At the HSEsol level, KAgTe in P4/nmm shows a unit cell volume (6 atoms) of 177.4 Å³ and a volume per atom of 29.56 Å³.
At the SOGGA level, Pb2Zn3S2Se3 in R3m shows a unit cell volume (hexagonal axes, Z = 3) of 777.7 Å³.
At the PET-OMAD-S (machine-learned potential) level, In2GaP2As in Imm2 shows a conventional cell volume (Z = 2) of 293.1 Å³ and a volume per atom of 24.43 Å³.
At the PBE+D3 level, Fe2VSn in Fm-3m shows a conventional cell volume (Z = 4) of 210.2 Å³.